Simulation summary

## BaInSn in P63mc
hybrid DFT (HSE06) results
heat of formation: -0.61 eV per atom